{"formula": "BaSrHf2O6", "sg": "P4/mmm", "xc": "MACE-MPA-0 (machine-learned potential)", "unit-cell volume [Å³]": 145.2, "number of atoms in the cell": 10}
{"formula": "In3GaTe3Se", "sg": "No. 71", "xc": "r²SCAN", "volume of the conventional unit cell (16 atoms) [Å³]": 447.1, "volume per atom [Å³]": 27.94}